Simulation summary

1. Ti4WC2N3 [#160]: GFN1-xTB (tight binding) cell volume V (hexagonal axes, 30 atoms) 274.1 Å³, volume per atom 9.137 Å³
2. Ta2MoOs [Fm-3m]: rSCAN unit cell volume (16 atoms) 259.2 Å³
3. InGa3Sb2As2 [#6]: MACE-MPA-0+D3(BJ) (machine-learned potential) cell volume 217.3 Å³, number of atoms in the cell 8
4. cubic calcium zirconate [#221]: r2SCAN unit cell volume 69.52 Å³, number of atoms in the cell 5, volume per atom 13.90 Å³
5. B31 nickel monosilicide: LDA cell volume 91.66 Å³, number of atoms in the cell 8, volume per atom 11.46 Å³
6. Na2F [#164]: PET-OMat-S (machine-learned potential) volume of the conventional unit cell 61.06 Å³, number of formula units Z 1, volume per atom 20.35 Å³
7. MoNbAl2 [#123]: LDA cell volume (Z = 1) 61.27 Å³, volume per atom 15.32 Å³
8. Nb2Mn4GeSi [#123]: r2SCAN (remark: doubtful: it relaxed to a cell whose proportions differ from the given one's by over 8%) unit cell volume 120.8 Å³, number of formula units Z 1, volume per atom 15.10 Å³
9. Pb2OPo [#129]: PBEsol unit cell volume (Z = 2) 215.1 Å³
10. AgAl7 [#123]: HSE06 cell volume 132.1 Å³, number of formula units Z 1
11. TaS4 [#124]: PET-OMat-S (machine-learned potential) cell volume V (Z = 2) 185.6 Å³
12. Mg5Rh(CN2)6 [C2/m]: r2SCAN unit cell volume (Z = 2) 522.2 Å³, volume per atom 10.88 Å³
13. vanadium ditelluride [#164]: r2SCAN+rVV10 cell volume 77.62 Å³, number of atoms in the cell 3
14. Cd3Al2O6 [R3m]: SevenNet-0 (machine-learned potential) conventional cell volume (hexagonal axes) 427.9 Å³, number of atoms in the cell 33
15. LaScO3 [C2/m]: PBE unit cell volume (Z = 4) 287.5 Å³
16. titanium monosilicide [#11]: r2SCAN conventional cell volume 59.01 Å³, number of atoms in the cell 4
17. NiFe [#166]: PBEsol unit-cell volume (hexagonal axes) 64.60 Å³, number of atoms in the cell 6
18. orthorhombic copper germanium selenide: PET-OMat-S (machine-learned potential) unit cell volume (Z = 2) 267.8 Å³
19. KLaCu2As2 [#164]: r2SCAN conventional cell volume 139.1 Å³, number of atoms in the cell 6, volume per atom 23.19 Å³
20. WHf2ReS5Se3 [#6]: r2SCAN+D3(BJ) cell volume V (12 atoms) 248.6 Å³
21. YLuO3 [#155]: SevenNet-0 (machine-learned potential) unit-cell volume (hexagonal axes) 428.8 Å³, number of formula units Z 6
22. tetragonal Sr2ZnMoO6: r2SCAN+rVV10 unit-cell volume 245.6 Å³, number of atoms in the cell 20, volume per atom 12.28 Å³
23. MgZn2S2Se [#156]: PBEsol unit cell volume 128.3 Å³, number of atoms in the cell 6
24. chalcopyrite copper gallium telluride: r2SCAN unit-cell volume 437.3 Å³, number of atoms in the cell 16
25. rutile TiO2 [P42/mnm]: SevenNet-l3i5 (machine-learned potential) unit cell volume (6 atoms) 64.21 Å³, volume per atom 10.70 Å³
26. TiVC2 [#123]: r2SCAN volume of the unit cell (4 atoms) 37.92 Å³
27. LaAg4Si2 [#65]: r2SCAN unit cell volume (14 atoms) 267.4 Å³, volume per atom 19.10 Å³
28. Pd2AsPBr2 [#4]: PBE volume of the unit cell (Z = 2) 274.8 Å³, volume per atom 22.90 Å³
29. cubic tin telluride: LDA unit cell volume 240.6 Å³, number of atoms in the cell 8
30. RuAgZnSn [F-43m]: HSE06 cell volume V 259.9 Å³, number of atoms in the cell 16
31. rhombohedral Cr2S3 [R-3]: r2SCAN conventional cell volume (hexagonal axes, 30 atoms) 516.6 Å³
32. Sc3Sb2 [#129]: r2SCAN+rVV10 volume of the conventional unit cell 239.3 Å³, number of formula units Z 2, volume per atom 23.93 Å³